Calculated properties

| compound | symmetry | case | functional | remark | result |
|---|---|---|---|---|---|
| cubic SrF<sub>2</sub>(110)/tetragonal Pb<sub>2</sub>ZrTiO<sub>6</sub>(100) [perovskite (110)] heterojunction | - | - | r²SCAN+rVV10 with HSE06 band edges | - | valence offset (film less substrate) -4.38 eV |
| MoW<sub>2</sub>Se<sub>2</sub>S<sub>4</sub> | P-6m2 | V<sub>Se</sub> | r²SCAN+rVV10 with HSE06 band edges | - | unpaired electrons (charge 0) 0.00; unpaired electrons (charge -1) 1 |
| ZnCuF<sub>5</sub> | P2<sub>1</sub>/c | - | r²SCAN shifted to the HSE06 gap | - | onset of direct absorption at 1 per μm 3.52 eV; calculated onset above band gap 0.10 eV; onset of direct absorption at 10 per μm 3.66 eV; direct absorption at 589 nm 0.00 per μm; efficiency of an ideal solar cell 0.5 μm thick by direct absorption 1.2 % |
| amorphous ZnSnO3 | - | Sn vacancy | HSE06 | this method missed its lab check; a learned potential made the glass; only 3 of 6 sites gave a value | standard deviation over sites of the vertical level above valence band (charge -4 to -3) 0.24 eV |
| Y<sub>3</sub>Sc<sub>2</sub>Al<sub>3</sub>O<sub>12</sub> garnet | - | for T = 600 K | r²SCAN | - | median free path (heat carriers) 34 nm; median speed (heat carriers) 4.2 km/s; median lifetime (heat carriers) 6.5 ps |
| ε-FeO(OH) | Pmn21 | - | r²SCAN+U | - | elastic constant (C44) 116 GPa; elastic constant (C55) 77.8 GPa; elastic constant (C66) 81.6 GPa |
| Cu<sub>2</sub>Mg<sub>2</sub>Ca<sub>3</sub>As<sub>4</sub> | P-3m1 | conduction electrons | r²SCAN+SOC | The undoped crystal's own electrons and holes change the coefficient by 10 μV/K or more up to 10¹⁸ per cm³ at 600 K and up to 10¹⁹ at 900 K, and the second set's often at heavier doping and lower temperature too. Those values, of which some even have their sign reversed, hang on the gap, and on giving electrons and holes the same relaxation time. r2SCAN usually makes a gap too narrow. HSE06 gives these bands a gap of 0.87 eV | highest power factor over relaxation time (300 K) 13 ×10¹⁰ W/(m K² s); highest power factor over relaxation time (600 K) 42 ×10¹⁰ W/(m K² s); highest power factor over relaxation time (900 K) 75 ×10¹⁰ W/(m K² s) |
| tin sesquiselenide | P-3m1 | - | r²SCAN+rVV10 | - | resistivity times mean free path along worst axis 38.7 ×10⁻¹⁶ Ω m² |